Calculated properties

Compound, Space group, Theory, ΔE_hull [meV/atom], Atomisation energy per atom [eV/atom], DOS(EF) [per eV per atom], Bare linear specific-heat coefficient γb [mJ/(mol K²)], Theoretical density [g/cc]
Ba3Sr7, "Amm2, orthorhombic", r2SCAN meta-GGA, 0.0, 1.91, 0.52, 12.2, 2.87
C3In3Mo2Zr4, "C2/c, monoclinic", r2SCAN meta-GGA, 42, 5.93, 0.35, 9.8, 7.74